According to r2SCAN+rVV10, a monoclinic HfS₃(001)/tetragonal Cu₂ZnSiTe₄(001) stack has a work of separation of 0.34 J/m², a shortest distance across of 2.28 Å and an interface dipole of 0.24 eV. According to r2SCAN, the hexagonal SrAlSi (10-10) surface (No. 187) (top layer Al, then Si and, on the other side, top layer Sr, then Si) has a mean surface energy of 0.99 J/m² and a mean tensile surface stress averaged over directions of 1.4 N/m. According to r2SCAN, tetragonal Cu₂AlBSe₄ (No. 82) has a highest polar longitudinal frequency of 550 cm-1. According to r2SCAN+rVV10 with HSE06 band edges, a Ge-site vacancy (VGe) in tetragonal Ga₂GeTe (No. 122) (growth conditions giving the lowest defect formation energy) has a formation energy with Fermi level at valence band top (charge -4) of 5.54 eV.